Simulation summary

MoPdPt in Pnma was studied in DFT (r2SCAN), where its magnitude of e²qQ/h at the Pd site equals 51.9 MHz and its highest NQR transition frequency for Pd equals 15.4 MHz. Within HISS, L12 Pt3Ni in Pm-3m is found to have a max. atomic spin moment m$_{s}$ of 1.349 Bohr magnetons.